First-principles data

Sr2MnGe3(PO4)6 [P-1], compare: mixture | DFT-LDA | theoretical Eg (LDA): 2.71 eV